* zinc-blende gallium(III) phosphide [#216], V_{P}: HSE06 (remark: v_P can rearrange into a lower defect; shallow levels aren't counted) highest stable q 3 e
* rutile stannic oxide [#136], In_{Sn}: HSE06 (remark: shallow levels aren't counted) highest stable q 1 e, most negative stable charge state -1 e
* tetragonal SrTiO3 [I4/mcm], Al on Ti's site: HSE06 (remark: sensitive to the host's soft mode; the perfect host can distort, which the reference lacks; shallow levels aren't counted) highest stable q 1 e, most negative stable charge state -1 e
* zinc-blende InP [F-43m], N on P's site next to interstitial H: HSE06 (remark: shallow levels aren't counted) highest stable q 1 e, most negative stable charge state 0 e
* hexagonal gallium(III) nitride, Be_{Ga}–P_{N} complex: HSE06 (remark: Be_Ga–P_N(+5) can rearrange into a lower defect; Be_Ga–P_N(+5) has rearranged away from the named sites; Be_Ga–P_N(+5) may not be converged; Be_Ga–P_N can rearrange into a lower defect; shallow levels aren't counted) highest stable q 5 e
* c-silicon, Pt_{Si}–Oᵢ complex: HSE06 (remark: shallow levels aren't counted) highest stable q 1 e, most negative stable charge state -1 e
* 4H-silicon carbide, P_{C}–Hᵢ complex: HSE06 (remark: shallow levels aren't counted) highest stable q 2 e, most negative stable charge state 0 e
* CaF2 [Fm-3m], Na on Ca's site next to Y on Ca's site: HSE06 (remark: shallow levels aren't counted) highest stable q 1 e
* monoclinic IGZO [#10], V_{Ga}–V_{O} complex, ordered arrangement of the alloy atoms: HSE06 (remark: the host may rearrange around v_Ga–v_O(+2); a lower state of v_Ga–v_O(+2) may be missing; shallow levels aren't counted) highest stable q 2 e
* monoclinic gallia, N_{O}–Gaᵢ complex: HSE06 (remark: N_O–Ga_i(+4) may not be converged; shallow levels aren't counted) highest stable q 4 e
* zinc-blende ZnS [F-43m], vacancy of S next to a vacancy of S: HSE06 (remark: shallow levels aren't counted) highest stable q 4 e, most negative stable charge state -2 e
* zinc-blende gallium(III) arsenide [#216], As_{Ga}–Hᵢ complex: HSE06 (remark: shallow levels aren't counted) highest stable q 1 e, most negative stable charge state -1 e
* bixbyite yttrium(III) oxide, V_{Y}: HSE06 (remark: the host may rearrange around v_Y(+2); a lower state of v_Y(+2) may be missing; shallow levels aren't counted) highest stable q 2 e
* ordered Hf₀.₅Zr₀.₅O₂ [#7], Sc_{Hf}–Sr_{Hf} complex, ordered arrangement of the alloy atoms: HSE06 (remark: the host may rearrange around Sc_Hf–Sr_Hf(+2); shallow levels aren't counted) highest stable q 2 e
* c-boron nitride, V_{B}–Hᵢ complex: HSE06 (remark: shallow levels aren't counted) highest stable q 1 e, most negative stable charge state -2 e
* cubic boron arsenide [#216], Si_{As}–V_{As} complex: HSE06 (remark: Si_As–v_As(0) can rearrange into a lower defect; shallow levels aren't counted) highest stable q 0 e
* 2H-aluminum nitride, Zn_{Al}–Zn_{Al} complex: HSE06 (remark: shallow levels aren't counted) highest stable q 1 e, most negative stable charge state -2 e
* ferroelectric orthorhombic hafnium dioxide, Y_{Hf}–V_{O} complex: HSE06 (remark: shallow levels aren't counted) highest stable q 2 e, most negative stable charge state -3 e
* hexagonal La2O3 [P-3m1], interstitial H: HSE06 (remark: shallow levels aren't counted) highest stable q 1 e, most negative stable charge state -1 e
* rock-salt magnesia, N_{O}–N_{O} complex: HSE06 (remark: N_O–N_O(+4) may not be converged; shallow levels aren't counted) highest stable q 4 e
* bixbyite indium sesquioxide [#206], C_{O}–W_{In} complex: HSE06 (remark: the host may rearrange around C_O–W_In(+8); C_O–W_In(+8) may not be converged; a level of C_O–W_In may be missing; shallow levels aren't counted) highest stable q 8 e
* zinc-blende GaSb [F-43m], Si on Sb's site next to a vacancy of Sb: HSE06 (remark: Si_Sb–v_Sb can rearrange into a lower defect; shallow levels aren't counted) highest stable q 2 e